Simulation summary

formula; symmetry; theory; result
RbNa₂AuO₂; No. 58; r²SCAN; "mean onsite force constant of the rubidium atoms 39 N/m; mean onsite force constant of the sodium atoms 60 N/m; mean onsite force constant of the gold atoms 211 N/m; mean onsite force constant of the oxygen atoms 144 N/m"
MoFeSi; No. 216; r²SCAN; "mean onsite force constant of the molybdenum atoms 293 N/m; mean onsite force constant of the iron atoms 291 N/m; mean onsite force constant of the silicon atoms 195 N/m"
SrSn3S4; Pm; r²SCAN+rVV10; "mean onsite force constant of the strontium atoms 73 N/m; mean onsite force constant of the tin atoms 86 N/m; mean onsite force constant of the sulfur atoms 84 N/m"
YAlIrO6; P-31c; r²SCAN; "mean onsite force constant of the yttrium atoms 163 N/m; mean onsite force constant of the aluminum atoms 288 N/m; mean onsite force constant of the iridium atoms 792 N/m; mean onsite force constant of the oxygen atoms 236 N/m"
LaCuSe₂; No. 14; r²SCAN+rVV10; "mean onsite force constant of the lanthanum atoms 92 N/m; mean onsite force constant of the copper atoms 68 N/m; mean onsite force constant of the selenium atoms 108 N/m"
Cr₃Sn₂Se₈; No. 12; r²SCAN; "mean onsite force constant of the chromium atoms 146 N/m; mean onsite force constant of the tin atoms 117 N/m; mean onsite force constant of the selenium atoms 102 N/m"
Sc₃RhO₆; No. 148; r²SCAN; "mean onsite force constant of the scandium atoms 251 N/m; mean onsite force constant of the rhodium atoms 496 N/m; mean onsite force constant of the oxygen atoms 209 N/m"
Al₂Sn(BO₃)₂F₂; No. 141; r²SCAN; "mean onsite force constant of the aluminum atoms 355 N/m; mean onsite force constant of the tin atoms 163 N/m; mean onsite force constant of the boron atoms 668 N/m; mean onsite force constant of the oxygen atoms 390 N/m; mean onsite force constant of the fluorine atoms 169 N/m"
La₃Pt₃Bi₄; No. 220; r²SCAN+rVV10; "mean onsite force constant of the lanthanum atoms 80 N/m; mean onsite force constant of the platinum atoms 72 N/m; mean onsite force constant of the bismuth atoms 93 N/m"
MgH4S2I2; Cmm2; r²SCAN+rVV10; "mean onsite force constant of the magnesium atoms 70 N/m; mean onsite force constant of the hydrogen atoms 144 N/m; mean onsite force constant of the sulfur atoms 312 N/m; mean onsite force constant of the iodine atoms 46 N/m"
Cs₃MnI₅; No. 140; r²SCAN+U+rVV10; "mean onsite force constant of the cesium atoms 22 N/m; mean onsite force constant of the manganese atoms 97 N/m; mean onsite force constant of the iodine atoms 39 N/m"
argyrodite Li₆O(PO₄)Br; -; r²SCAN; "mean onsite force constant of the lithium atoms 71 N/m; mean onsite force constant of the phosphorus atoms 1030 N/m; mean onsite force constant of the oxygen atoms 299 N/m; mean onsite force constant of the bromine atoms 47 N/m"
LaCoIrO₆; No. 149; r²SCAN+U; "mean onsite force constant of the lanthanum atoms 122 N/m; mean onsite force constant of the cobalt atoms 441 N/m; mean onsite force constant of the iridium atoms 735 N/m; mean onsite force constant of the oxygen atoms 218 N/m"
AgInSnTe4; I-4; r²SCAN+rVV10; "mean onsite force constant of the silver atoms 48 N/m; mean onsite force constant of the indium atoms 109 N/m; mean onsite force constant of the tin atoms 150 N/m; mean onsite force constant of the tellurium atoms 96 N/m"
BaSrSiO₄; No. 19; r²SCAN; "mean onsite force constant of the barium atoms 108 N/m; mean onsite force constant of the strontium atoms 114 N/m; mean onsite force constant of the silicon atoms 739 N/m; mean onsite force constant of the oxygen atoms 242 N/m"
θ-CuAl₂; No. 140; r²SCAN; "mean onsite force constant of the copper atoms 136 N/m; mean onsite force constant of the aluminum atoms 89 N/m"
Mg₁₄CoFeO₁₆; No. 123; r²SCAN+U; "mean onsite force constant of the magnesium atoms 187 N/m; mean onsite force constant of the cobalt atoms 201 N/m; mean onsite force constant of the iron atoms 195 N/m; mean onsite force constant of the oxygen atoms 193 N/m"
MnSnTe₂; No. 166; r²SCAN+rVV10; "mean onsite force constant of the manganese atoms 46 N/m; mean onsite force constant of the tin atoms 48 N/m; mean onsite force constant of the tellurium atoms 60 N/m"
InAsO₃; No. 160; r²SCAN; "mean onsite force constant of the indium atoms 258 N/m; mean onsite force constant of the arsenic atoms 385 N/m; mean onsite force constant of the oxygen atoms 219 N/m"
Hf₃Cu₄Ge₂; No. 189; r²SCAN; "mean onsite force constant of the hafnium atoms 163 N/m; mean onsite force constant of the copper atoms 116 N/m; mean onsite force constant of the germanium atoms 194 N/m"
zinc-blende BePo; -; r²SCAN; "mean onsite force constant of the beryllium atoms 91 N/m; mean onsite force constant of the polonium atoms 127 N/m"
rutile GeO2; P42/mnm; r²SCAN; "mean onsite force constant of the germanium atoms 440 N/m; mean onsite force constant of the oxygen atoms 307 N/m"
ilmenite NaSbO₃; No. 148; r²SCAN; "mean onsite force constant of the sodium atoms 56 N/m; mean onsite force constant of the antimony atoms 597 N/m; mean onsite force constant of the oxygen atoms 233 N/m"
GeSi3O8; P3221; r²SCAN; "mean onsite force constant of the germanium atoms 646 N/m; mean onsite force constant of the silicon atoms 771 N/m; mean onsite force constant of the oxygen atoms 392 N/m"